r²SCAN shifted to the HSE06 gap gives KCO2N3 (P21/c, no. 14) a long-wavelength limit of the optical refractive index n_∞ of 1.69, a high-frequency dielectric constant of 2.84, a RI at 589 nm of 1.73, a zero-frequency electronic birefringence Δn(0) of 0.458, a birefringence at 589 nm of 0.504 and a V_d of 23. r²SCAN+rVV10 gives gadolinium bismuth bromide (GdBiBr6) (C2, no. 5) an average Bader volume per Gd atom of 17.0 Å^3, an average Bader volume per Bi atom of 21.7 Å^3 and an average Bader volume per Br atom of 39.8 Å^3. DFT (r2SCAN) predicts that the Y-Ti-Ni compound YTiNi (P4/nmm, no. 129) has a temperature coefficient of resistivity at 300 K of 0.36 % per K, an electrical resistivity at 77 K of 8.0 μΩ cm, a resistivity of a 8 nm nanowire along the most favorable of the three axes at 300 K of 58 μΩ cm, a current-weighted MFP at 300 K of 2.9 nm, a Drude relaxation time at 300 K of 8.9 fs and an electronic part of the thermal conductivity at 300 K derived from the electrical resistivity via the W–F law of 15 W/m·K. vdW-DF2 predicts that LaSiO (R-3m, no. 166) has a conduction-band effective mass of 0.17 m0. DFT (r2SCAN) gives the Zr-Ta-Ir compound ZrTaIr2 (P4/mmm, no. 123) an average DOS within approximately ±0.2 eV of the Fermi level of 0.730 states/eV per atom and a ⟨v_F⟩ of 4.079 10⁵ m/s. DFT (r2SCAN) predicts that the Fe-Co compound FeCo2 (Cmmm, no. 65) has a density of electronic states at ε_F of 0.68 per eV per atom. DFT (r2SCAN) predicts that cobalt iron gallium silicide (Co8Fe4GaSi3) (Pm-3m, no. 221) has a calculated band gap E_g of 0.00 eV. vdW-DF3-opt2 gives the Hf-Mo-Au compound Hf2MoAu (P4/mmm, no. 123) a lowest zone-centre optic mode frequency (negative when imaginary) of 83.10 cm⁻¹. hybrid DFT (HSE06) predicts that terbium rhodium iodide (Tb7RhI12) (R-3, no. 148) has a density ρ of 5.82 g/cm3 and a signed distance to the hull of all other phases (positive above) of -3 meV/atom. hybrid DFT (HSE06) predicts that the (100) surface plane of barium zinc oxysulfide (BaZnOS) (Pca21, no. 29) (12.5 Å thin film) has a calculated smallest valence-to-conduction band gap at the same k-point of 3.157 eV. r²SCAN+rVV10 gives AgSe3I (Pmna, no. 53) (300 K) a phonon frequency below which 50% of the heat is carried of 18 cm⁻¹ and a phonon frequency below which 90% of the heat is carried of 41 cm⁻¹. DFT (r2SCAN) predicts that the Pu-Fe-Al compound PuFeAl (C2/m, no. 12) has a density of states at the Fermi level with spin-orbit coupling of 0.79 per eV per atom. DFT (r2SCAN) gives calcium zinc fluoride (CaZnF4) (I41/amd, no. 141) a V_zz at the Ca nucleus of 2.24 ×10²¹ V/m², an asymmetry parameter η of the Ca EFG tensor of 0.00, an absolute value of eQV_zz/h at the calcium nucleus of 2.21 MHz, a max. NQR freq. (Ca) of 0.474 MHz, a V_zz at the Zn nucleus of -5.95 ×10²¹ V/m² and an asymmetry parameter η of the Zn EFG tensor of 0.00. r²SCAN+rVV10, corrected for spin-orbit coupling predicts that Ba2CuTeO6 (C2/m) has an E_f of -2.08 eV/atom. hybrid DFT (HSE06) predicts that Al on Si's site next to B on Si's site in 4H-SiC (P63mc) has an acceptor ionization energy (1−/0) of 0.39 eV, a (1−/0) level's depth below the conduction band minimum of 2.75 eV, a (2−/1−) level relative to the valence band maximum of 0.98 eV and a (2−/1−) level's depth below the conduction band minimum of 2.16 eV. r²SCAN+rVV10 gives C30H30CoN4O10 (P-1, no. 2) a volume per atom of 9.2 Å³/atom. DFT (r2SCAN) predicts that the (001) surface plane of La6Hf10SnSe6S20 (C2/m, no. 12) has a work function Φ of 3.94 eV. r²SCAN+rVV10 predicts that KCe2Te4Se2 (C2/m, no. 12) has an E_f of -1.38 eV/atom. SevenNet-0 (machine-learned potential) predicts that indium gallium aluminum antimonide (InGa2AlSb4) (R3m, no. 160) (remark: without LO-TO splitting) has a highest-frequency Γ mode without LO–TO splitting of 279 cm⁻¹. DFT (r2SCAN) gives Ta3AuC2 (P63/mmc) a first-neighbor distance r(Ta–C) of 2.14 Å and a first-neighbor distance r(Ta–Au) of 2.89 Å. DFT (r2SCAN) predicts that lutetium beryllium oxide (Lu2BeO4) (Pnma, no. 62) has a r2SCAN electronic dielectric constant of 3.60. r²SCAN with HSE06 band edges gives Ba on amorphous Al2O3 (remark: a learned potential made the glass; doubtful) a Schottky barrier to the valence band of 5.022 eV. r²SCAN with HSE06 band edges gives the NiSb/Ga2AsSb(001) contact (remark: this method failed a lab check: a barrier's change between two contacts on one III–V crystal; this method failed a lab check: a barrier's change between two nitrides or other such compounds on Si or Ge) a Schottky barrier to the conduction band of 0.20 eV and a Schottky barrier to the valence band of 0.22 eV. HISS predicts that a slab cut parallel to the (110) plane of Mg-Mn-Rh-Pt compound MgMnRhPt (t ≈ 9 Å, outermost Mg atoms replaced with Zn) has a net spin moment of 1.28 μB/atom. r²SCAN+rVV10 predicts that amorphous indium tin gallium zinc oxide (Sn/(In+Sn+Ga+Zn) = 0.06, Ga/(In+Sn+Ga+Zn) = 0.05, Zn/(In+Sn+Ga+Zn) = 0.05) (remark: a learned potential made the glass) has a density ρ of 6.774 g/cm3, a tensile modulus of 112.996 GPa, an average coordination number of the cations of 5.580, an average bond length of 2.139 Å and a formation energy per atom (E_form) of -1.781 eV/atom. DFT (r2SCAN) gives the Ba-Mg-In compound Ba2MgIn2 (C2/m, no. 12) a free-carrier plasma energy without interband screening of 2.18 eV, a minimum Drude plasma frequency over polarization directions of 1.83 eV, a lowest plasmon energy ħω_pl of 9.74 eV, a fraction of incident sunlight absorbed by an opaque specimen of 48 %, a visible light transmission (VLT) through a 10 nm film of 30 % and a spectral width of the indefinite-permittivity range of 0.00 eV. r²SCAN + spin-orbit coupling gives RbBa2P5O15 (Pc, no. 7) a VB spin splitting of 0.00 meV and a magnitude of the conduction-band spin splitting of 0.00 meV. DFT (r2SCAN) predicts that D024 TiPd3 has a modulus of rigidity of 89.0 GPa, a tensile modulus of 232 GPa, a Poisson's ratio ν of 0.30, a density ρ of 10.3 g/cm3, a bulk modulus of 198 GPa and an A_U of 0.14. r²SCAN+rVV10 gives SnCl4 (P21/c) an elastic constant C11 of 15.6 GPa, an elastic constant C12 of 5.0 GPa, an elastic constant C13 of 4.9 GPa, an elastic constant C22 of 14.8 GPa, an elastic constant C23 of 5.1 GPa and an elastic constant C33 of 15.7 GPa. DFT (r2SCAN) gives NiPtS2 (P42/m) (remark: without scattering by electrons) an a-axis lattice thermal conductivity at 300 K (r2SCAN, phonon BTE) of 23.85 W/m·K, a r2SCAN lattice thermal conductivity κ_L in the b direction at 300 K from the phonon Boltzmann equation of 23.85 W/m·K, a c-axis lattice thermal conductivity at 300 K from the Boltzmann transport equation with r2SCAN of 15.85 W/m·K, a directionally averaged lattice thermal conductivity κ_l at 300 K for a monoisotopic composition (Peierls–Boltzmann equation, r2SCAN) of 21.64 W/m·K and a lattice thermal conductivity along the most conductive direction at 300 K (BTE, r2SCAN) of 23.85 W/m·K. DFT (r2SCAN) predicts that Al11O15N (P1, no. 1) (600 K) has a phonon frequency below which 50% of the heat is carried of 113 cm⁻¹ and a phonon frequency below which 90% of the heat is carried of 237 cm⁻¹. optB88-vdW gives stannous telluride (SnTe) (R-3m, no. 166) (biaxially strained by +1.5% in the (0001) plane) a calculated band gap E_g of 0.00 eV. Experimentally, unstrained SnTe (rock-salt, Fm-3m) has a band gap of 0.3 eV (0 K, direct).